DFT results

Crystal & Space group & Theory & Result \\
\hline
zircon-type ZrSiO$_4$ & - & PBE0 & unit cell volume (Z = 4) 261.1 Å³ \\
Mg$_4$Sc$_3$TiRh$_4$Pt$_4$ & P-42m, #111 & HSE06 & conventional cell volume 251.6 Å³; number of formula units Z 1 \\
Sr$_2$VPtO$_6$ & Fm-3m, #225 & rSCAN & unit cell volume 483.4 Å³; number of atoms in the cell 40 \\
wurtzite tin monocarbide & - & r2SCAN & unit cell volume (Z = 2) 64.30 Å³ \\